First-principles data

Task: estimate the r²SCAN+rVV10 result for the (100) surface plane of BaNd2S4 (I-42d) (alternate slab termination) (remark: may be polar).
Answer: surface energy σ 1.08 J/m^2

Task: estimate the r2SCAN meta-GGA result for the (210) surface of LuScAl2O6 (Pmc21).
Answer: surface energy σ 1.88 J/m^2

Task: estimate the HSE06 hybrid DFT result for the (001) surface plane of VGe2O6 (C2/c) (10.4-Å-thick slab) (remark: doubtful: it includes the strain energy of another functional's geometry).
Answer: surface energy σ 1.37 J/m^2

Task: estimate the r²SCAN+rVV10 result for the (110) surface plane of Mg2ZnS3 (Cmc21).
Answer: surface energy σ 0.67 J/m^2

Q: What does r²SCAN+D4 give for the (10-17) surface plane of La2Ga2Se (R-3m)?
A: The surface energy σ is 1.11 J/m^2.

Q: What does r2SCAN meta-GGA give for the (112) surface plane of SrNdCrRuO6 (P21)?
A: The surface energy σ is 1.48 J/m^2.

Q: What does HSE06 hybrid DFT give for the (11-20) surface plane of RhNi2Te6 (P-31m) (6.7-Å-thick slab) (remark: doubtful: it includes the strain energy of another functional's geometry)?
A: The surface energy σ is 0.56 J/m^2.

Task: estimate the r2SCAN meta-GGA result for the (101) surface plane of ordered Mg0.5Cd0.5 (Pmma) (top layer Cd, then Mg).
Answer: surface energy σ 0.83 J/m^2

Task: estimate the r2SCAN meta-GGA result for the (100) surface of AlN (P42/mnm) (ending in AlN over AlN).
Answer: surface energy σ 1.74 J/m^2

Task: estimate the r²SCAN+rVV10 result for the (100) surface plane of BaMnSbF (P4/nmm) (top layer BaMnSbF, then BaMnSbF).
Answer: surface energy σ 0.88 J/m^2

Task: estimate the r2SCAN meta-GGA result for the (110) surface of Co5Al3 (Cmmm) (ending in half a plane of CoAl over CoAl and 2 Co).
Answer: surface energy σ 2.55 J/m^2

Task: estimate the r2SCAN meta-GGA result for the (201) surface plane of BaY2Te4 (Pnma) (remark: may be polar).
Answer: surface energy σ 0.58 J/m^2